We ran DFT (r2SCAN) on Y2RuAl (P4/mmm, #123) and found that its D(EF) is 0.47 per eV per atom. When Y3Si6N11 (P4bm, #100) is calculated with DFT (r2SCAN), the calculated minimum direct band gap is 3.53 eV. We ran r2SCAN+U+rVV10 on TlIn2CrCl6 (P21/c, #14) and found that its spontaneous magnetization is 0.13 T. We ran PET-OMat-S (machine-learned potential) on CdS2O7 (P-1) (remark: without LO-TO splitting) and found that its highest phonon wavenumber at q = 0 (without LO–TO splitting) is 1262 cm^-1. We ran r2SCAN+rVV10 and r2SCAN on MgInGaTe4 (I-4, #82) and found that its wavenumber of the most intense infrared band is 239 cm^-1, its maximum IR mode intensity is 425 km/mol, its sum of IR intensities is 1288 km/mol and its largest ωLO among the polar modes is 267 cm^-1. When NaBaP3O9 (P212121, #19) is calculated with HSEsol, the calculated energy band gap is 7.5 eV. We ran DFT (r2SCAN) on Au2GeBi2 (P-1, #2) and found that its nearest-neighbour Au–Ge distance is 2.54 Å and its nearest-neighbour Au–Bi distance is 2.90 Å. When Sn2AsS (R-3m, #166) (-3.6% uniaxial strain along [11-20]) is calculated with DFT (LDA), the minimum optical phonon frequency ω_min at the Γ point (imaginary modes negative) is 23.62 cm^-1. We ran r2SCAN+rVV10 on Ba6BiAs2P (P21/c, #14) and found that its E_f is -1.2 eV atom⁻¹. When a neutral native La interstitial in La13Zn2 (P-1, #2) (30-atom cell, La-rich) is calculated with r2SCAN+D4, the defect formation enthalpy ΔHf is 0.8 eV. We ran DFT (r2SCAN) on Sc3Mg2Ni3 (P63/mcm, #193) and found that its Sc 3d partial density of states at the Fermi level per eV per Sc atom is 1.04 and its Ni 3d partial density of states at the Fermi level per eV per Ni atom is 0.36. We ran mBEEF on LaY2RhPd2In3 (Amm2, #38) and found that its calculated energy band gap is 0.0 eV.